Computed values

With SCAN, we obtain for Al3BP4 (P-43m) (remark: doubtful: it includes the strain energy of another functional's geometry) a mixing energy relative to BP and AlP in the F-43m structure of 174.4 meV/atom.